DFT results

[MACE-MPA-0 (machine-learned potential)] LaO6Sc3 [R-3, #148]: volume of the unit cell (hexagonal axes, Z = 3) = 429.1 Å³
[DFT (PBEsol)] Hf2YZr [Pmm2, #25]: cell volume (4 atoms) = 94.35 Å³, volume per atom = 23.59 Å³